Compound	Symmetry	Method	Remark	Result
monoclinic MgB2O4	C2/c, no. 15	r2SCAN	-	percent change of axes for 1 percent of volume (a) 0.34; percent change of axes for 1 percent of volume (b) 0.45; percent change of axes for 1 percent of volume (c) 0.13
triclinic BaAl2(P2O7)2	P-1, no. 2	r2SCAN	-	percent change of axes for 1 percent of volume (a) 0.26; percent change of axes for 1 percent of volume (b) 0.22; percent change of axes for 1 percent of volume (c) 0.47
hexagonal InTaS2	P-6m2, no. 187	r2SCAN	-	percent change of axes for 1 percent of volume (a) 0.26; percent change of axes for 1 percent of volume (c) 0.47
monoclinic Ca2Pd2In	C2/c, no. 15	r2SCAN	-	percent change of axes for 1 percent of volume (a) 0.31; percent change of axes for 1 percent of volume (b) 0.40; percent change of axes for 1 percent of volume (c) 0.26
tetragonal LaIrIn5	P4/mmm, no. 123	r2SCAN	-	percent change of axes for 1 percent of volume (a) 0.33; percent change of axes for 1 percent of volume (c) 0.35
orthorhombic PbPdO2	Imma, no. 74	r2SCAN	-	percent change of axes for 1 percent of volume (a) 0.11; percent change of axes for 1 percent of volume (b) 0.10; percent change of axes for 1 percent of volume (c) 0.79
monoclinic ordered CuAlTe1.5S0.5	C2, no. 5	r²SCAN+rVV10	-	percent change of axes for 1 percent of volume (a) 0.31; percent change of axes for 1 percent of volume (b) 0.36; percent change of axes for 1 percent of volume (c) 0.33
rhombohedral Ni2PtSi4	R-3m, no. 166	r2SCAN	In frozen waves, with the same functional and other k-points, the mode nearest to the one at 252 cm⁻¹ lies at 237, so that frequency is doubtful	percent change of axes for 1 percent of volume (a) 0.35; percent change of axes for 1 percent of volume (c) 0.30
AsPO4	Pnma	r²SCAN+rVV10	-	percent change of axes for 1 percent of volume (a) 0.47; percent change of axes for 1 percent of volume (b) -0.04; percent change of axes for 1 percent of volume (c) 0.56
hexagonal Lu5NiPb3	P6_3/mcm, no. 193	r2SCAN	-	percent change of axes for 1 percent of volume (a) 0.26; percent change of axes for 1 percent of volume (c) 0.48
hexagonal Y3MnAlS7	P6_3, no. 173	r2SCAN	-	percent change of axes for 1 percent of volume (a) 0.33; percent change of axes for 1 percent of volume (c) 0.33